First-principles data

cadmium aluminum selenide (Cd2Al2Se5) [P-3m1]
functional: r2SCAN+D3(BJ)
conventional cell volume (Z = 1): 218.4 Å³

rubidium cesium telluride (RbCsTe) [P4/nmm]
functional: DFT-HSE06
conventional cell volume (Z = 2): 310.4 Å³

Zn2Al2PN5 [Pmmn]
functional: r2SCAN+rVV10
conventional cell volume (20 atoms): 203.2 Å³
volume per atom: 10.16 Å³

B20 CoGe [P213]
functional: DFT-r2SCAN
conventional cell volume (8 atoms): 96.56 Å³

ScB2CO6 [P-1]
functional: DFT-r2SCAN
conventional cell volume (Z = 2): 219.6 Å³

RbZn4SbAs2 [P4/mmm]
functional: DFT-r2SCAN
conventional cell volume (Z = 1): 190.7 Å³
volume per atom: 23.84 Å³

CsCuF4 [I4/mcm]
functional: r2SCAN+rVV10
conventional cell volume: 386.6 Å³
number of formula units Z: 4
volume per atom: 16.11 Å³

Ni2RuAl4 [R3m]
functional: DFT-PBEsol
conventional cell volume (hexagonal axes): 282.1 Å³
number of formula units Z: 3

potassium tantalum sulfide (KTaS3) [Pna21]
functional: r2SCAN+rVV10
conventional cell volume (20 atoms): 496.6 Å³

orpiment (As2S3)
functional: r2SCAN+D3(BJ)
conventional cell volume (Z = 4): 470.2 Å³

ordered LaGe0.5Si0.5 [Pmc21]
functional: MACE-MPA-0 (machine-learned potential)
conventional cell volume: 207.7 Å³
number of atoms in the cell: 8

sodium ruthenium oxide (NaRuO3) [C2/m]
functional: MACE-MPA-0 (machine-learned potential)
remark: doubtful: it relaxed to a cell whose proportions differ from the given one's by over 8%
conventional cell volume: 270.6 Å³
number of formula units Z: 4